First-principles data

Compound & Symmetry & Case & Method & Remark & Electron effective mass [m0] \\
\hline
LiLa2AuO2TeS & Pmm2 & 1 + 1 superlattice & DFT (PBEsol) & doubtful & 0.30 \\
monoclinic Ge$_{5}$F$_{12}$ & P2$_{1}$/c, monoclinic & - & r²SCAN+rVV10 & - & 1.90 \\
trigonal B$_{6}$P$_{2}$AsSb$_{3}$ & P3m1, trigonal & - & hybrid DFT (HSE06) & - & 0.37 \\
trigonal HfSn$_{4}$Se$_{10}$ & P$\bar{3}$m1, trigonal & - & rev-vdW-DF2 & - & 0.39 \\
orthorhombic PbCd$_{4}$Se$_{5}$ & Imm2, orthorhombic & -3% uniaxial strain parallel to [001] & DFT (r2SCAN) & - & 0.57 \\
tetragonal Mg$_{4}$ZnO$_{5}$ & I4/m, tetragonal & - & DFT-LDA & - & 0.33 \\
monoclinic Hg$_{3}$PuS$_{2}$Cl$_{6}$ & C2/m, monoclinic & - & r²SCAN+rVV10 & - & 50.00 \\
triclinic C$_{6}$H$_{4}$ClN$_{3}$ & P$\bar{1}$, triclinic & - & r²SCAN+rVV10 & doubtful & 3.59 \\
tetragonal SnC$_{5}$Si$_{2}$ & I$\bar{4}$, tetragonal & - & r²SCAN+SOC & - & 0.55 \\
trigonal Be$_{2}$HgZn$_{3}$Te$_{6}$ & P3m1, trigonal & - & DFT (PBEsol) & - & 0.10 \\
triclinic C$_{8}$H$_{12}$S$_{4}$ & P$\bar{1}$, triclinic & - & rVV10 & doubtful & 2.51 \\
monoclinic AgMg$_{2}$InSe$_{4}$ & Cm, monoclinic & - & r²SCAN+rVV10 & - & 0.16 \\